Computed values

| compound | space group | functional | ΔE_f [eV per atom] | experimental value |
|---|---|---|---|---|
| Ce2 Mg1 Rb2 S6 | C2/m | r²SCAN+rVV10 | -1.82 | - |
| O1 Sc3 Sn1 | Pm-3m | MACE-MPA-0 (machine-learned potential) | -1.58 | - |
| Al4 Au1 Rh3 | P4/mmm | r2SCAN meta-GGA | -0.94 | - |
| MgFe2O4 | Imma | HSE06 hybrid DFT | -2.09 | MgFe2O4 (Fd-3m): formation enthalpy = -341.4 kcal/mol (298 K) |
| CaCuVTe3 | P21/m | r²SCAN+rVV10 | -0.83 | - |
| As1 Cl1 S5 | P1 | r²SCAN+rVV10 | -0.18 | - |
| LiSrBO3 | P21/c | HSE06 hybrid DFT | -2.74 | - |
| BaAgP | P63/mmc | r2SCAN meta-GGA | -0.89 | - |